First-principles data

AgNi₂Sb (space group P4/mmm) / DFT-HSE06 / Debye temperature from elastic constants: 270.4 K
GaAl2P2N (space group Imm2) / PET-OMAD-S+D3(BJ) (machine-learned potential) / Debye temperature from elastic constants: 515.7 K